DFT results

Meep, on r2SCAN predicts that Ba2ZnTeO6 in Fm-3m (gap: own, wavelength: 747, pitch: 336, height: 374) has a metalens zone efficiency at 747 nm of 34.9 %.